According to OFR2, Mg$_{2}$Mo$_{2}$TiZrC$_{2}$ (space group P3m1) (SL with (m, n) = (1, 1)) has a density of states within about 0.4 eV of the Fermi level of 0.696 states/eV per atom. According to r2SCAN, the (100) surface of AgZnGaTe3 (space group C2221) has a surface energy of 0.35 J/m2. According to r²SCAN + SOC, Ba$_{5}$As$_{2}$O$_{2}$ (space group Ima2) has a undoped conductivity over relaxation time (900 K) of 0.0014 ×10¹⁸ per Ω m s. According to r²SCAN+rVV10, ThInKBr$_{6}$ (space group P-31c) has an energy above hull of 42 meV/atom, a cohesive energy of 3.76 eV/atom, a density of 4.08 g/cm³ and a formation energy with spin-orbit coupling of -1.668 eV/atom. At the PBEsol level, Pb$_{2}$Cd$_{2}$SSe$_{3}$ (space group P3m1) shows a formation energy of -0.43 eV/atom. At the r2SCAN level, the (100) surface plane of PdSr$_{2}$ (space group Pnma) (terminated by Sr over Sr and Pd) shows a work function of 2.59 eV. At the AFQMC on cohesion (with the RPA's size correction) level, calcium carbide (CaC$_{2}$) (space group I4/mmm) shows a cohesive energy by AFQMC of 5.80 eV per atom and a share of the cohesive energy that comes from correlation of 28 %. At the r2SCAN level, the (0001) surface plane of Sn$_{3}$Ti$_{5}$ (space group P6$_{3}$/mcm) (terminated by half a layer of Ti over Ti$_{3}$Sn$_{3}$) shows a surface energy of 1.51 J/m2.